Calculated properties

La2Al2Ge (Cmcm) was studied in r²SCAN, where its length of lattice vector a equals 4.162 angstrom, its lattice constant b equals 26.99 angstrom, its c-axis lattice parameter equals 4.600 angstrom, its density equals 5.198 g/cm3 and its average nearest-neighbour interatomic distance equals 2.848 angstrom. Ge1 In1 Nb1 O6 (P4₂nm) was studied in r²SCAN, where its average QTAIM charge of In equals 2.03 e, its average QTAIM charge of Ge equals 2.58 e, its average QTAIM charge of Nb equals 2.91 e and its average QTAIM charge of O equals -1.25 e. the (013) Mo1 O6 Te1 Zn1 surface (P2₁2₁2) (terminated by half a plane of O, with half a plane of Te, O (out of ZnO₂), half a plane of O, Mo, O, O, half a plane of O, ZnO (out of ZnO₂), half a plane of Te, ZnO₂, half a plane of O and Mo beneath, from the bulk band edges) was studied in HSE06, where its surface EA equals 3.47 eV. Within r2SCAN+rVV10 shifted to the HSE06 gap, Ac1 Br1 Ge1 Mg1 (R3̄m) is found to have a long-wavelength refractive index of 3.02, an ε_inf of 9.14, a real refractive index (589 nm) of 4.08, a long-wavelength birefringence of 0.185, a birefringence Δn at 589 nm of 0.297 and an energy at which direct absorption first reaches 1 per micrometre of 1.56 eV. A tin atom occupying a bismuth lattice site (Sn_Bi) in alpha-Bi₂O₂(SeO₃) (4c site (0.38, 0.25, 0.47)) was studied in r2SCAN+rVV10 with HSE06 band edges, where its spectral width of the emission at room temperature (e⁻ capture, initial q = 0) equals 0.66 eV. Within r²SCAN, the (001) epsilon-Ag₃Sn surface (Pmmn) (remark: on (001), nearest to Ag and Sn) is found to have a CO₂ dissociation barrier relative to the adsorbed molecule at the r2SCAN level of 2.17 eV, a r2SCAN activation energy for CO₂ dissociation from the gas phase of 2.046 eV, a r²SCAN co-adsorption energy of adjacent CO₂ fragments of 1.93 eV and a CO₂ dissociation TS energy (r2SCAN) of 2.05 eV. A lutetium atom occupying a strontium lattice site (Lu_Sr) in Ga6 O14 Sr5 (P2₁/c) was studied in r2SCAN, against HSE06's band edges, where its donor level below the CBM equals 0.34 eV and its depth of the deepest CTL from the closest band edge equals 0.34 eV. Ag3 La2 Y1 (P4/mmm) was studied in r²SCAN, where its K_0 equals 60 GPa.